| crystal | space group | theory | ratio of the lowest phonon gap's upper edge to its lower (1 if there is no gap) by r2SCAN | zero-point energy by r2SCAN [meV per atom] | vibrational entropy at 298 K by r2SCAN [J/(mol K)] |
|---|---|---|---|---|---|
| MnNi4Ga3 | R-3m | r2SCAN, harmonic | 1 | 31.5 | 260.8 |
| La2Al7 | P-3m1 | r2SCAN, harmonic | 1.02 | 36.4 | 268.2 |